Calculated properties

HSE06 + spin-orbit coupling run on beta-Li2SO4 (P21/c), electrons finished: Seebeck coefficient (1e+18 cm⁻³ doping, 600 K) = -524 μV/K, Seebeck coefficient (1e+19 cm⁻³ doping, 600 K) = -328 μV/K, Seebeck coefficient (1e+20 cm⁻³ doping, 600 K) = -148 μV/K
HSE06 hybrid DFT run on Ag1 N4 Na1 Ta2 (#5), C2 order finished: enthalpy of formation = -0.73 eV atom⁻¹